Simulation summary

Calculations on WPaTlO<sub>6</sub> [Imma, #74] with DFT-r2SCAN yield a conduction-band effective mass along a of 0.67 m_e, a m<sub>e</sub>* along c of 0.96 m_e and an electron mass parallel to the b-axis of 1.8 m_e.
Calculations on GaHTe [Cm, #8] with r²SCAN+rVV10 yield an electron mass parallel to the b-axis of 0.26 m_e, a conduction-band effective mass along a of 0.32 m_e and a m<sub>e</sub>* (⊥ ab) of 4.9 m_e.
With DFT-r2SCAN, we obtain for β′-LiZr<sub>2</sub>P<sub>3</sub>O<sub>12</sub> an electron effective mass at 9° from the normal to the ab plane of 9.2 m_e, an electron mass parallel to the b-axis of 22 m_e and a m<sub>e</sub>* at 9° from a of 40 m_e.
With DFT-r2SCAN, we obtain for Rb<sub>2</sub>N<sub>2</sub>F [C2/m, #12] a conduction-band effective mass along a of 0.79 m_e, an electron mass parallel to the b-axis of 2.7 m_e and a m<sub>e</sub>* (⊥ ab) of 14 m_e.